Computed values

- LiCuSn2Te3 in R3m: hybrid DFT (HSE06) formation enthalpy -0.4 eV atom⁻¹